Task: estimate the r2SCAN result for Rh3Sn2Bi [P6/mmm].
Answer: density 10.53 g/cm^3, energy relative to the most stable decomposition products 16 meV/atom, atomisation energy per atom 4.57 eV/atom and density of states at the Fermi level 0.29 per eV per atom

Task: estimate the vdW-DF-cx result for Li₃BC₂ [C2/m, #12].
Answer: density 1.60 g/cm^3, energy relative to the most stable decomposition products 62 meV/atom and density of states at the Fermi level 0.20 per eV per atom

Q: What does r2SCAN+U give for ZnNi₂GeO₅ [C2, #5]?
A: The density is 6.23 g/cm^3 and the energy relative to the most stable decomposition products is 61 meV/atom.

Q: What does r2SCAN+rVV10 give for silicon calcium oxynitride glass (Ca/(Si+Ca) = 0.42, N/(N+O) = 0.37) (remark: a learned potential made the glass)?
A: The density is 2.908 g/cm^3, the Young's modulus is 101.369 GPa, the avg. CN of cations is 4.878, the average nearest-neighbor bond length is 2.071 Å and the ΔEf is -2.462 eV/atom.